Computed values

Within r2SCAN, YZr2 (R-3m) is found to have a unit-cell volume (hexagonal axes) of 236.1 Å³ and a number of formula units Z of 3.
Within r2SCAN, Be3Cu2Zr (P6/mmm) is found to have a cell volume V of 70.08 Å³, a number of formula units Z of 1 and a volume per atom of 11.68 Å³.
Within PET-OMat-S (machine-learned potential), NSiTiZr (R3m) is found to have a unit cell volume (hexagonal axes) of 170.2 Å³ and a number of atoms in the cell of 12.
K2AuIBr4 (C2/m) was studied in PBEsol, where its cell volume equals 544.5 Å³ and its number of formula units Z equals 2.
Within r2SCAN, BTi2 (R-3m) is found to have a cell volume (hexagonal axes, Z = 3) of 128.2 Å³.
CsF12Sc3Tl2 (R-3m) was studied in r2SCAN, where its unit-cell volume (hexagonal axes, Z = 3) equals 1022 Å³.
Within r2SCAN, C3CaK3N6Na (R-3m) is found to have a unit cell volume (hexagonal axes) of 639.7 Å³, a number of formula units Z of 3 and a volume per atom of 15.23 Å³.
Within WC, AlV3 (P4/mmm) is found to have a conventional cell volume of 54.62 Å³ and a number of atoms in the cell of 4.
Within PET-OMat-S (machine-learned potential), Ge2NiPt (Pmn2_1) is found to have a unit cell volume of 123.8 Å³, a number of formula units Z of 2 and a volume per atom of 15.47 Å³.
Within r2SCAN, BiRbSTe (R3m) is found to have a cell volume (hexagonal axes, Z = 3) of 404.8 Å³.
Mg2O8Ti3 (P6_3mc) was studied in HSE06, where its cell volume V (Z = 2) equals 282.1 Å³.
Ag20Bi3F32Ru (I-42m) was studied in r2SCAN, where its unit-cell volume equals 1636 Å³ and its number of formula units Z equals 2.
Ti3SiO8 (Immm) was studied in rigid-ion Morse (force field), where its cell volume equals 238.5 Å³ and its number of formula units Z equals 2.
Sc3ZrCo3Pd4Sn4 (R3m) was studied in PBEsol, where its cell volume V (hexagonal axes, Z = 3) equals 766.4 Å³ and its volume per atom equals 17.03 Å³.
Within HSEsol, HfMoRhTa (P4mm) is found to have a unit cell volume of 65.96 Å³ and a number of formula units Z of 1.
MoV (Pm-3m) was studied in HSE06, where its unit cell volume (2 atoms) equals 28.13 Å³.